Within r2SCAN+D3(BJ)-ATM, a Re-on-Ta substitution (ReTa) in β-Li3TaO4 (sublattice concentration 1/4) is found to have a net spin magnetic moment per cell of 2 Bohr magnetons.